Calculated properties

a hydrogen-like model (on r²SCAN's band mass) predicts that Na_i in AgCuCdGeSe4 (I-4) (remark: a hydrogen-like estimate) has a donor CTL below the CB minimum of 0.01 eV and an energy separation between the deepest defect level and the nearest band edge of 0.01 eV.
r²SCAN, against HSE06's band edges predicts that Co_Ga in La3Ga5O12 (Ia-3d) has a donor CTL below the CB minimum of 3.28 eV, an acceptor level above the VBM of 2.74 eV and an energy separation between the deepest defect level and the nearest band edge of 2.03 eV.
r²SCAN+rVV10, against HSE06's band edges predicts that Ge_S in Ge2SeS (Pmc21) has a donor CTL below the CB minimum of 1.29 eV, an acceptor level above the VBM of 0.62 eV and an energy separation between the deepest defect level and the nearest band edge of 0.62 eV.
a hydrogen-like model (on r²SCAN's band mass) gives I on Te's site in K2BaOTe (Imma) (remark: a hydrogen-like estimate) a donor CTL below the CB minimum of 0.02 eV and an energy separation between the deepest defect level and the nearest band edge of 0.02 eV.
r²SCAN, against HSE06's band edges predicts that Sc_Hf in Na3LiHf2S6 (C2/m) has a donor CTL below the CB minimum of 2.37 eV, an acceptor level above the VBM of 0.61 eV and an energy separation between the deepest defect level and the nearest band edge of 0.61 eV.
r²SCAN, against HSE06's band edges gives Fe_i in FeSi-type RuSi a donor CTL below the CB minimum of 0.42 eV, an acceptor level above the VBM of 0.53 eV and an energy separation between the deepest defect level and the nearest band edge of 0.33 eV.
r²SCAN+rVV10, against HSE06's band edges gives H_i in chalcopyrite CuInTe2 a donor CTL below the CB minimum of 0.51 eV, an acceptor level above the VBM of 0.51 eV, an energy separation between the deepest defect level and the nearest band edge of 0.51 eV and a H⁺ interstitial formation energy at the valence band edge of 1.51 eV.
r²SCAN, against HSE06's band edges gives Pb on Cd's site in CdZnS2 (P-4m2) a donor CTL below the CB minimum of 1.54 eV and an energy separation between the deepest defect level and the nearest band edge of 1.00 eV.